compound, space group, theory, unit cell volume (14 atoms) [Å³]
CuAlSiSe4, No. 82, HSE06, 321.0